When Ga2 Ni1 Rh1 Y1 in I4̄m2 is calculated with DFT (r2SCAN), the reflectance (450 nm) is 47 %, the reflectance (550 nm) is 55 %, the reflectance (633 nm) is 59 % and the reflectance (650 nm) is 59 %.
We ran r2SCAN with HSE06 band edges on a K monovacancy (V(K)) in K2 O9 Si3 Zr1 in P6₃/m (under the most favorable growth conditions for the defect) (remark: further charges may be stable) and found that its formation energy with Fermi level at valence band top (charge +1) is 2.40 eV, its formation energy with Fermi level at valence band top (charge 0) is 1.94 eV and its formation energy with Fermi level at valence band top (charge -1) is 3.46 eV.
We ran hybrid DFT (HSE06) on LaTa(PO4)2(SO4) in Cc and found that its theoretical band gap is 4.79 eV.
When MgFeRhO4 in P4122 is calculated with r2SCAN+U, the mean phonon frequency (Mg) is 337 cm-1, the mean phonon frequency (Fe) is 237 cm-1, the mean phonon frequency (Rh) is 252 cm-1 and the mean phonon frequency (O) is 466 cm-1.
When Cs2 O12 Pu1 Ta3 in R3̄m is calculated with r2SCAN+U, the energy of formation is -2.86 eV per atom.
We ran DFT (r2SCAN) on Ga1 In6 Sn1 in P1̄ and found that its mean Bader charge (In) is 0.05 e, its mean Bader charge (Ga) is -0.15 e and its mean Bader charge (Sn) is -0.16 e.
We ran revTPSS on HfP2 in P4/nmm (remark: doubtful: it includes the strain energy of another functional's geometry) and found that its energy of formation is -0.98 eV per atom.
When Fe1 Mg2 O6 Te1 in P1 is calculated with r2SCAN+U, the bulk over shear modulus is 2.23, the longitudinal sound speed is 7.00 km/s, the transverse sound speed is 3.71 km/s, the mean sound speed is 4.14 km/s, the Debye temperature is 557 K and the minimum lattice thermal conductivity is 1.6 W/(m K).